First-principles data

Compound	Symmetry	Functional	Mean net atomic charge of Ti from Bader analysis [e]	Mean net atomic charge of Ir from Bader analysis [e]	Mean net atomic charge of Pd from Bader analysis [e]
tetragonal TiIr2Pd	P4/mmm	r2SCAN	1.63	-0.65	-0.33